Simulation summary

formula; space group; method; London penetration depth without defects in r2SCAN, with any correction for spin-orbit coupling [nm]; coherence length without defects in r2SCAN, with any correction for spin-orbit coupling [nm]; product of λ and the phonons' mean square energy in r2SCAN, with any correction for spin-orbit coupling [meV²]; logarithmic mean energy of the phonons that couple in r2SCAN, with any correction for spin-orbit coupling [meV]; depairing current density without defects [MA/cm²]
Sc5Se6; C2/m; r²SCAN; 59; 2075; 168; 18.8; 1.38